Simulation summary

## barium triselenide (Cmcm)
r2SCAN+rVV10 results
unit cell volume: 530.6 Å³
number of atoms in the cell: 16

## lithium gallium sulfide (Pna2_1)
revPBE results
unit-cell volume (16 atoms): 340.2 Å³